{"formula": "AgRbTe", "sg": "P63/mmc, hexagonal", "xc": "SCAN", "V/N [Å3/atom]": 34}
{"formula": "chalcopyrite-type BeSiP2", "xc": "r2SCAN", "ε∞": 8.68, "lowest optical phonon frequency at Γ [cm^-1]": 198, "ω_max(Γ) with LO–TO splitting [cm^-1]": 617}
{"formula": "RbPbTmCl6", "sg": "P312", "xc": "r2SCAN+rVV10", "E_f [eV per atom]": -2.2}
{"formula": "GaAl2P3", "sg": "P3m1", "case": "at 2 GPa", "xc": "DD-PBE0", "theoretical band gap [eV]": 2.1}